{"formula": "pyrite-type platinum diarsenide", "xc": "BEEF-vdW", "unit cell volume (12 atoms) [Å³]": 227.4}
{"formula": "Al1 Ir1 Zn1", "sg": "Fdd2", "xc": "r²SCAN", "unit cell volume [Å³]": 328.8, "number of atoms in the cell": 24}
{"formula": "O9 Sc2 Sr3 Ti1", "sg": "P-3m1", "xc": "GGA-PBEsol", "unit cell volume (15 atoms) [Å³]": 194.9}
{"formula": "Li2 Pb1 Sb2 Sr1", "sg": "P-3m1", "xc": "r2SCAN+rVV10", "unit cell volume [Å³]": 158.1, "number of formula units Z": 1}
{"formula": "Be1 Ca1 Ge1", "sg": "P4/nmm", "xc": "r²SCAN", "unit cell volume [Å³]": 111.7, "number of formula units Z": 2}
{"formula": "BaLa2Co", "sg": "R3m", "xc": "r²SCAN", "unit cell volume (hexagonal axes, Z = 3) [Å³]": 447.5, "volume per atom [Å³]": 37.29}
{"formula": "RbNbOBr4", "sg": "C2", "xc": "r2SCAN+rVV10", "unit cell volume [Å³]": 394.4, "number of formula units Z": 2, "volume per atom [Å³]": 28.17}
{"formula": "tau-manganese aluminum", "sg": "P4/mmm", "xc": "HSE", "remark": "doubtful", "unit cell volume [Å³]": 30.35, "number of atoms in the cell": 2}
{"formula": "CaLa12In3", "sg": "P4/mmm", "xc": "r²SCAN", "unit cell volume [Å³]": 547.5, "number of formula units Z": 1}
{"formula": "B2 Ni1 Y1", "sg": "Pnma", "xc": "r²SCAN", "unit cell volume [Å³]": 187.2, "number of atoms in the cell": 16, "volume per atom [Å³]": 11.70}
{"formula": "Ge1 Sc2 Zn3", "sg": "Fmmm", "xc": "HSE", "unit cell volume (48 atoms) [Å³]": 836.8}
{"formula": "C2 Mo1 V2", "sg": "R-3m", "xc": "OFR2", "unit cell volume (hexagonal axes) [Å³]": 159.9, "number of atoms in the cell": 15}